First-principles data

compound; symmetry; theory; result
tetragonal InY3O; I4/mmm, tetragonal; DFT-r2SCAN; "real part of the relative permittivity at 633 nm -4.2; imaginary part of the dielectric function at 633 nm 15"
tetragonal BiPd4Ba2Sb3; P-4m2, tetragonal; r²SCAN+rVV10; "unscreened Drude plasma energy 3.72 eV; lowest principal unscreened plasma frequency 1.71 eV; energy of the lowest plasmon mode 11.93 eV; −ε1/ε2 at 633 nm 0.76; total solar absorptance of an opaque surface 42 %; visible transmittance T_vis at a film thickness of 10 nm 57 %"